At the r²SCAN level, Sr$_{3}$CdIrO$_{6}$ [No. 167] shows a bulk over shear modulus of 2.48, a longitudinal sound speed of 5.03 km/s, a transverse sound speed of 2.58 km/s, a mean sound speed of 2.89 km/s, a Debye temperature of 355 K and a minimum lattice thermal conductivity of 0.97 W/(m K).